[rigid-ion Morse (force field)] anatase-type ZrO2 (space group I4_1/amd): unit cell volume (Z = 4) = 171.0 Å³, volume per atom = 14.25 Å³
[DFT (r2SCAN)] Ca2Al2O5 (space group Ima2): unit cell volume = 407.5 Å³, number of formula units Z = 4
[r2SCAN+SOC] ZrTiPd2 (space group P4/mmm): unit cell volume = 68.11 Å³, number of formula units Z = 1
[DFT (PBEsol)] PbCO3 (space group R3m): unit cell volume (hexagonal axes) = 195.0 Å³, number of formula units Z = 3
[PET-OMat-S (machine-learned potential)] PdIn3 (space group Cmcm): unit cell volume (Z = 4) = 362.5 Å³
[hybrid DFT (HSE06)] Li3MgZn2N3 (space group Imm2): unit cell volume = 175.9 Å³, number of atoms in the cell = 18
[PET-OMAD-S (machine-learned potential)] Pt2In3 (space group P-3m1): unit cell volume = 99.17 Å³, number of atoms in the cell = 5
[PET-MAD-S 1.6+D3(BJ) (machine-learned potential)] MgBiSbF8 (space group Cm): unit cell volume = 306.2 Å³, number of atoms in the cell = 22
[DFT (LDA)] CaScCuTe3 (space group Cmcm): unit cell volume (24 atoms) = 586.8 Å³, volume per atom = 24.45 Å³
[PET-OMat-S (machine-learned potential)] CaAu2Si2 (space group Fmmm): unit cell volume = 387.4 Å³, number of formula units Z = 4
[DFT (r2SCAN)] Ca4MgPb3Ge4 (space group P-43m): unit cell volume = 349.2 Å³, number of atoms in the cell = 12
[B1WC] CdHgO2 (space group I-42d): unit cell volume = 267.6 Å³, number of atoms in the cell = 16, volume per atom = 16.72 Å³
[PET-OMat-S (machine-learned potential)] Sc2ZrN2 (space group Immm): unit cell volume (10 atoms) = 143.4 Å³, volume per atom = 14.34 Å³
[HISS] SrPd2Pt2Ag (space group Imm2): unit cell volume (Z = 2) = 222.0 Å³, volume per atom = 18.50 Å³
[DFT (PBEsol)] YNbO4 (space group I-4m2): unit cell volume (12 atoms) = 173.3 Å³
[PET-OMAD-S+D3(BJ) (machine-learned potential)] Ga2AlN3 (space group I-4m2): unit cell volume = 130.6 Å³, number of atoms in the cell = 12, volume per atom = 10.89 Å³